Simulation summary

Zr3Sc2Zn in P4/mmm / r²SCAN / unit cell volume 131.8 Å³ / number of formula units Z 1
Au2SnSb in R-3m / HSE06 / unit cell volume (hexagonal axes) 277.2 Å³ / number of formula units Z 3
Gd5Si3 in P6_3/mcm / MACE-MPA-0 (a learned potential that was trained on PBE), at its own relaxed structure and not DFT's / cell volume 405.9 Å³ / number of atoms in the cell 16 / volume per atom 25.37 Å³
In5Sb3As2 in C2 / PET-OMAD-S (machine-learned potential) / unit-cell volume 638.0 Å³ / number of formula units Z 2